formula, functional, remark, optical relative permittivity ε_opt, static dielectric constant ε0
amorphous Al49Si28Hf23 oxynitride with 43% N, r2SCAN+rVV10, a learned potential made the glass, 3.92, 12.6
amorphous Zn0.6In0.3W0.1Ox, r2SCAN+rVV10, a learned potential made the glass, 4.35, 15.9
amorphous TiPbOx (Ti:Pb = 80:20), r2SCAN+rVV10, a learned potential made the glass, 5.42, 32.2